Computed values

ordered TiGe0.25Si0.75 (No. 11) was studied in linear response in r2SCAN, where its λ equals 0.12.